First-principles data

Fe7C3 (Pnma) | B3LYP (remark: it relaxed far from the starting structure) | unit cell volume (Z = 4) 409.6 Å³
PdCo (Pm-3m) | r²SCAN | unit cell volume (2 atoms) 27.36 Å³